DFT results

formula; symmetry; system; functional; remark; result
Tl3Ni4InO14; R-3m; temperature: 900, bands: hse06, carriers: electrons, doping: 19; strained cells' levels (r2SCAN, without spin-orbit coupling); -; electron DP constant 3.1 eV
Ca3In4O9; Cmm2; -; DFT-HSE06; -; total magnetic moment per atom 0.00 Bohr magnetons per atom
Au₃Sn₂Sr (100) surface; C2/m, No. 12; t_film = 8.3 Å; HISS; -; work function φ 4.04 eV
PdTe2Se4I2; P-1; -; r2SCAN+rVV10; -; average volume per atom 31.1 Å³/atom
Ca₃S₂SrTe₂; Cmmm, No. 65; -; DFT-PBEsol; -; "isotropic aggregate VP 4.703 km s⁻¹; shear sound speed (polycrystalline) 2.765 km s⁻¹; Debye temperature (elastic) 300.1 K"
Ca₂Cu₆La; P6/mmm, No. 191; -; DFT-r2SCAN; -; "modulus of rigidity 21 GPa; Young's modulus 57 GPa"
CoNaO₄P; Pnma, No. 62; -; r2SCAN+U; -; "AFM–PM transition temperature TN 14 K; TMF 18 K; Weiss temperature -18 K; magnon band width 3.3 meV; maximum spin wave speed c_max 1.9 km s⁻¹; velocity of the slowest spin waves 1.6 km s⁻¹"
B₂Ir₅Mg₂Zn; P4/mbm, No. 127; -; DFT-r2SCAN; -; "mean net atomic charge of Mg from Bader analysis 1.66 e; mean net atomic charge of Ir from Bader analysis -0.83 e; mean net atomic charge of Zn from Bader analysis 0.46 e; mean net atomic charge of B from Bader analysis 0.18 e"
MgPt3In2; P2/m; -; DFT-r2SCAN; -; "energy width ΔE of the hyperbolic window 0.00 eV; average interband contribution to Im(ε) in the 800–2500 nm range 33"
Al₃Ir; P6₃/mmc, No. 194; -; HSE06 with spin–orbit coupling; -; "undoped Seebeck coefficient at 300 K in the density-of-states scattering model 3 uV/K; undoped Seebeck coefficient at 600 K in the density-of-states scattering model 9 uV/K; undoped Seebeck coefficient at 900 K in the density-of-states scattering model 23 uV/K"
HfNb₂Ta₂; R3̄m, No. 166; -; DFT-r2SCAN; -; "CIE 1976 lightness 74; a* (CIELAB colour) 11; colour coordinate b* 2; C* 11"
zinc-blende GeSi; F4̄3m, No. 216; complex formed by a substitutional B impurity at the Si site and an O interstitial defect, atomically ordered alloy; DFT-HSE06; B_Si(-1) can rearrange into a lower defect; binding energy (B(Si)⁻¹ + Oᵢ⁰ ⇌ (B(Si)-Oᵢ)⁻¹, energy cost of separating the pair) 0.22 eV